Computed values

rev-vdW-DF2 predicts that Ta(NS2)8(AsF6)7F6 (C2/m) has a net magnetic moment of 0.00 μB per formula unit. r²SCAN gives BaAc2Al2TiO9 (P63/mmc) a net magnetic moment of 0.00 μB per formula unit. r²SCAN gives KAsF6 (R-3, rhombohedral) a net moment of 0.00 μB/formula unit. r²SCAN predicts that Tm3B5O12 (Pmna, orthorhombic) (remark: 4f moments left out) has a net moment of 0.00 μB/formula unit. r2SCAN+rVV10 predicts that Cs2SnO2 (P-1) has a total spin moment of 0.00 μB per formula unit. r2SCAN+U gives Ti6O7 (P-1, triclinic) a total magnetic moment per formula unit of 0.00 μB. r²SCAN predicts that hexagonal WO3 (P6/mmm, hexagonal) has a magnetic moment of 0.00 μB/formula unit. r²SCAN gives K2Pt3US6 (Fmmm, orthorhombic) a magnetic moment of 2.00 μB per formula unit.